[r²SCAN] Cd2HgO3 (No. 12): conventional cell volume = 176.8 Å³, number of atoms in the cell = 12
[HSE] zinc tin phosphide (No. 43): conventional cell volume = 728.4 Å³, number of atoms in the cell = 32
[r2SCAN+U+rVV10] cobalt antimonate (No. 136): conventional cell volume (Z = 2) = 202.0 Å³, volume per atom = 11.22 Å³
[vdW-DF-cx] ScI2F (Immm): conventional cell volume (8 atoms) = 232.9 Å³